DFT results

r²SCAN+rVV10 run on ZrSnS4 in C2/m finished: C11 = 33.4 GPa, C12 = 16.5 GPa, C13 = 24.8 GPa, C22 = 142 GPa, C23 = 24.7 GPa, C33 = 82.1 GPa
DFT-r2SCAN run on FeGa3 in P42/mnm, at 600 K finished: a-axis lattice thermal conductivity = 3.0 W/(m·K), LTC along the b-axis = 3.0 W/(m·K), c-axis lattice thermal conductivity = 2.8 W/(m·K)
r²SCAN+SOC run on CsHTe in Amm2 finished: SOC-induced valence-band spin splitting = 0.00 meV, magnitude of the conduction-band spin splitting = 2 meV
HSE06+D3 run on Sb4TeSe3Cl4 in P3m1, biaxially strained by -2.4% in the (0001) plane, cell otherwise fixed finished: calculated smallest valence-to-conduction band gap at the same k-point = 1.627 eV, energy difference ΔE with respect to the unstrained lattice = 6.402 meV per atom, average in-plane stress (tensile positive) = -1.445 GPa